CBrAs (space group R3m) | AFQMC | cohesive energy 2.961 eV/atom
Cd2 Na3 Np1 Se6 (space group No. 12) | r2SCAN+rVV10 | cohesive energy 3.40 eV/atom | density 5.76 g/cm³ | formation energy with spin-orbit coupling -1.140 eV/atom